Computed values

Crystal	Space group	Method	Remark	Result
MgHgO2	R-3m	optB88-vdW	-	unit-cell volume (hexagonal axes, 12 atoms) 166.4 Å³
platinum ditelluride (PtTe2)	P-3m1	r2SCAN	-	unit-cell volume 78.23 Å³; number of formula units Z 1
CeRhGa	Pnma	r2SCAN	-	unit-cell volume 238.3 Å³; number of atoms in the cell 12; volume per atom 19.86 Å³
Co8Mn3AlGa4	Pm-3m	SevenNet-0 (machine-learned potential)	-	unit-cell volume (16 atoms) 188.6 Å³
Fr2NiHF3	Fmm2	PBEsol	-	unit-cell volume 668.2 Å³; number of atoms in the cell 28
CsVCl6	F-43m	r2SCAN	-	unit-cell volume 1055 Å³; number of formula units Z 4; volume per atom 32.98 Å³
BaTiO3	Amm2	rigid-ion Morse (force field)	doubtful	unit-cell volume 128.3 Å³; number of formula units Z 2; volume per atom 12.83 Å³
Ag4GeCS6	Cm	PBE	-	unit-cell volume (24 atoms) 582.1 Å³; volume per atom 24.25 Å³